DFT results

Q: What does r2SCAN give for LaMgAl4 (F-43m)?
A: The conventional cell volume is 500.4 Å³, the number of formula units Z is 4 and the volume per atom is 20.85 Å³.